Calculated properties

NaSr₃TaO₆ (sodium strontium tantalum oxide) [R3̄c]
functional: r²SCAN
high-frequency dielectric constant: 3.63
ionic part of the relative permittivity: 12.7
optical refractive index: 1.91
n_max − n_min: 0.038
sub-bandgap reflectance: 0.097
electronic polarisability: 17.9 Å³ per formula unit

Ca2PtN2 [I4/mmm]
functional: HSE
high-frequency dielectric constant: 8.64
optical refractive index: 2.94
n_max − n_min: 0.747
sub-bandgap reflectance: 0.242
electronic polarisability: 13.8 Å³ per formula unit

GeO (germanium monoxide) [P2₁2₁2₁]
functional: r²SCAN
high-frequency dielectric constant: 6.38
ionic part of the relative permittivity: 7.12
optical refractive index: 2.52
n_max − n_min: 0.356
sub-bandgap reflectance: 0.187
electronic polarisability: 4.73 Å³ per formula unit
experimental value: GeO (amorphous): refractive index = 1.78

Ga₂AlCrO₆ (gallium aluminum chromium oxide) [R3]
functional: r2SCAN+U and HSE06
high-frequency dielectric constant: 3.94
ionic part of the relative permittivity: 8.12
optical refractive index: 1.99
n_max − n_min: 0.025
sub-bandgap reflectance: 0.109
electronic polarisability: 11.1 Å³ per formula unit

C2 Li4 Lu1 O4 Sc3 [R3̄m]
functional: r²SCAN
high-frequency dielectric constant: 8.15
lowest Γ-point optical vibrational wavenumber: 119 cm-1
maximum zone-center phonon frequency with LO-TO splitting: 709 cm-1
lowest polar phonon frequency: 147 cm-1
zero-frequency birefringence: 3.66

SrGaO(BO3) [Pccn]
functional: HSE
high-frequency dielectric constant: 2.64
optical refractive index: 1.62
n_max − n_min: 0.073
sub-bandgap reflectance: 0.057
electronic polarisability: 8.39 Å³ per formula unit

GaSe₂ (gallium selenide) [P1̄]
functional: r2SCAN and r2SCAN+rVV10
high-frequency dielectric constant: 6.82
ionic part of the relative permittivity: 2.94
optical refractive index: 2.61
n_max − n_min: 0.381
sub-bandgap reflectance: 0.199
electronic polarisability: 12.1 Å³ per formula unit

CaSnO₃ (calcium stannate) [R3̄c]
functional: HSE
high-frequency dielectric constant: 3.71
optical refractive index: 1.93
n_max − n_min: 0.035
sub-bandgap reflectance: 0.100
electronic polarisability: 7.10 Å³ per formula unit

Ca₂IrO₄ (calcium iridium oxide) [Pbca]
functional: PBEsol+U
high-frequency dielectric constant: 15.1
ionic part of the relative permittivity: 8.80
optical refractive index: 3.89
n_max − n_min: 1.987
sub-bandgap reflectance: 0.349
electronic polarisability: 17.2 Å³ per formula unit

Cs₂Ag₂TiS₄ (cesium silver titanium sulfide) [P4₂/mcm]
functional: HSE
high-frequency dielectric constant: 4.45
optical refractive index: 2.11
n_max − n_min: 0.156
sub-bandgap reflectance: 0.127
electronic polarisability: 31.3 Å³ per formula unit

Ag1 O14 P4 Ru2 [P1̄]
functional: PBEsol+U
high-frequency dielectric constant: 4.49
optical refractive index: 2.12
n_max − n_min: 0.232
sub-bandgap reflectance: 0.129
electronic polarisability: 33.2 Å³ per formula unit
ωLO,max: 1197 cm-1

MgHg3Te4 [Pmn21]
functional: r2SCAN and r2SCAN+rVV10
high-frequency dielectric constant: 9.78
ionic part of the relative permittivity: 6.15
optical refractive index: 3.13
n_max − n_min: 0.029
sub-bandgap reflectance: 0.266
electronic polarisability: 49.0 Å³ per formula unit